DFT results

- CdI2-type ZrSe$_{2}$, temperature: 900, bands: hse06, carriers: electrons, doping: 19: AMSET without the carriers' screening of phonons (r2SCAN's bands fitted to HSE06's, with spin-orbit coupling) AMSET-calculated n-type mobility at 900 K along the axis with the second-highest mobility 12 cm² V⁻¹ s⁻¹, Fröhlich scattering fraction for electrons in the impurity-free crystal at 900 K 94 %, intrinsic electron–polar-phonon scattering rate at 900 K 319.6 per ps, electrical conductivity σ calculated with AMSET for 10¹⁹ cm⁻³ electron doping at 900 K 16 S/cm